When Zr2TaNbGe2 (space group #71) (+3% biaxial strain in the (001) plane, other dimensions held) is calculated with HSE06 hybrid DFT, the calculated band gap is 0.00 eV. When CaMn2I6 (space group #162) is calculated with HSE06 hybrid DFT, the calculated band gap is 3.78 eV. When CsSrHF2 (space group #123) is calculated with HSE06 hybrid DFT, the calculated band gap is 5.03 eV. We ran HSE06 hybrid DFT on CeGa3(BO3)4 (space group #155) and found that its calculated band gap is 4.58 eV.